Computed values

InGaSe2 (space group C2/m), sheet, 4 layers by PBE+D3(BJ) => energy of cleavage 0.47 J m-2
antimony triselenide (space group Pnma), nanosheet, 2-layer slab by SevenNet-l3i5+D3(BJ) (machine-learned potential) => energy of cleavage 0.53 J m-2